La2RhAgAu (P2_1/m, No. 11) was studied in r²SCAN, where its absorption of a small sphere in water (400 to 700 nm) equals 17 μm²/μm³ and its absorption of a small sphere in water (700 to 1350 nm) equals 6.3 μm²/μm³. Within r²SCAN, Ca2LaPt3 (Cmmm, No. 65) is found to have an absorption of a small sphere in water (400 to 700 nm) of 22 μm²/μm³ and an absorption of a small sphere in water (700 to 1350 nm) of 6.1 μm²/μm³. Ni2CoAl (I4/mmm, No. 139) was studied in r²SCAN, where its absorption of a small sphere in water (400 to 700 nm) equals 16 μm²/μm³ and its absorption of a small sphere in water (700 to 1350 nm) equals 4.4 μm²/μm³. Sm3Ru (Pnma) was studied in r²SCAN, where its absorption of a small sphere in water (400 to 700 nm) equals 13 μm²/μm³ and its absorption of a small sphere in water (700 to 1350 nm) equals 5.0 μm²/μm³. Within r²SCAN, Y2MgRh2 (Immm, No. 71) is found to have an absorption of a small sphere in water (400 to 700 nm) of 16 μm²/μm³ and an absorption of a small sphere in water (700 to 1350 nm) of 6.7 μm²/μm³. Zr6In5Sn (Immm) was studied in r²SCAN, where its absorption of a small sphere in water (400 to 700 nm) equals 14 μm²/μm³ and its absorption of a small sphere in water (700 to 1350 nm) equals 6.5 μm²/μm³. La2Pt6AlGe (C2/m) was studied in r²SCAN, where its absorption of a small sphere in water (400 to 700 nm) equals 15 μm²/μm³ and its absorption of a small sphere in water (700 to 1350 nm) equals 4.7 μm²/μm³. Sc6Ni2Cu (Immm, No. 71) was studied in r²SCAN, where its absorption of a small sphere in water (400 to 700 nm) equals 19 μm²/μm³ and its absorption of a small sphere in water (700 to 1350 nm) equals 5.4 μm²/μm³. Within r²SCAN, Th2RhB10 (Pbam, No. 55) is found to have an absorption of a small sphere in water (400 to 700 nm) of 16 μm²/μm³ and an absorption of a small sphere in water (700 to 1350 nm) of 7.7 μm²/μm³. Within r²SCAN, ScInAl (P-6m2, No. 187) is found to have an absorption of a small sphere in water (400 to 700 nm) of 12 μm²/μm³ and an absorption of a small sphere in water (700 to 1350 nm) of 5.1 μm²/μm³. La6ZnSe5 (C2/m) was studied in r2SCAN+rVV10, where its absorption of a small sphere in water (400 to 700 nm) equals 26 μm²/μm³ and its absorption of a small sphere in water (700 to 1350 nm) equals 13 μm²/μm³. SrPd6Sn4 (P-6m2, No. 187) was studied in r²SCAN, where its absorption of a small sphere in water (400 to 700 nm) equals 21 μm²/μm³ and its absorption of a small sphere in water (700 to 1350 nm) equals 5.9 μm²/μm³.